According to PBEsol, TaZnNi in P63/mmc has a lowest optical phonon at the zone centre (negative if imaginary) of 84.64 cm⁻¹, a resistivity from phonons at 300 K (in the basal plane) of 50.87 μΩ cm, a resistivity from phonons at 300 K (along c) of 19.39 μΩ cm, an electron-phonon coupling constant λ of 0.491 and an electrons' mean free path at 300 K of 4.380 nm.

At the PET-OMAD-S (machine-learned potential) level, Al<sub>2</sub>CaCu<sub>4</sub> in I4/mmm shows a lowest optical phonon at the zone centre (negative if imaginary) of 94.16 cm⁻¹.

At the r²SCAN level, B<sub>2</sub>PSb in R3m shows a lowest optical phonon at the zone centre (negative if imaginary) of 156.9 cm⁻¹, a mean lattice thermal conductivity at 300 K of 150.5 W/(m K), a lattice thermal conductivity across the c axis at 300 K of 165.4 W/(m K), a lattice thermal conductivity along the c axis at 300 K of 120.9 W/(m K) and a mean lattice thermal conductivity at 300 K with a single isotope of each element of 183.6 W/(m K).

At the MACE-MPA-0+D3(BJ) (machine-learned potential) level, I<sub>2</sub>Se<sub>2</sub>Zr in C2/m shows a lowest optical phonon at the zone centre (negative if imaginary) of 45.87 cm⁻¹.

According to HSE06, BaFNiP in P4/nmm has a lowest optical phonon at the zone centre (negative if imaginary) of -79.45 cm⁻¹.

According to PBEsol, CrNi<sub>2</sub>Pt<sub>2</sub> in C2/m (fixed WPt<sub>2</sub>Ni<sub>2</sub> cell) has a lowest optical phonon at the zone centre (negative if imaginary) of 122.5 cm⁻¹.

At the r²SCAN level, Pd<sub>5</sub>Ti<sub>3</sub> in P4/mmm shows a lowest optical phonon at the zone centre (negative if imaginary) of 63.65 cm⁻¹.

According to SevenNet-0 (machine-learned potential), Al<sub>2</sub>Ga<sub>6</sub>Lu in P6/mmm has a lowest optical phonon at the zone centre (negative if imaginary) of -36.90 cm⁻¹.

According to PET-OMat-S+D3(BJ) (machine-learned potential), ordered BBr<sub>0.5</sub>I<sub>2.5</sub> in Pm has a lowest optical phonon at the zone centre (negative if imaginary) of 26.02 cm⁻¹.

According to PBEsol, InMgNiRh in F-43m has a lowest optical phonon at the zone centre (negative if imaginary) of 146.8 cm⁻¹.

According to vdW-DF3-opt1, BiHf<sub>2</sub>NaO<sub>6</sub> in Imm2 has a lowest optical phonon at the zone centre (negative if imaginary) of 13.74 cm⁻¹.

At the HSE06 level, IrNiPtTa in Pmmm shows a lowest optical phonon at the zone centre (negative if imaginary) of 85.44 cm⁻¹.